Calculated properties

- Ba5SrAu5 (space group C2/m), (101) surface, ending in Ba5SrAu5 over Ba5SrAu5: DFT (r2SCAN) surface relaxation Δz of the outer Au atoms (relative to the slab center, outward positive) -0.03 Å, surface relaxation Δz of the outer Sr atoms (relative to the slab center, outward positive) -0.21 Å
- CuV2O6 (space group C2/c): DFT (r2SCAN) spacing between the uppermost valence band and the next one of like spin 0.03 eV
- SrCa3S4 (space group Cmmm, orthorhombic), positive charge carriers (holes): HSE06 + spin-orbit coupling maximum power factor divided by relaxation time at 300 K 8.9 ×10¹⁰ W/(m K² s), maximum power factor divided by relaxation time at 600 K 30 ×10¹⁰ W/(m K² s), maximum power factor divided by relaxation time at 900 K 52 ×10¹⁰ W/(m K² s)
- CoSbTe (space group Pmn21, orthorhombic): DFT (r2SCAN) bulk modulus K 100 GPa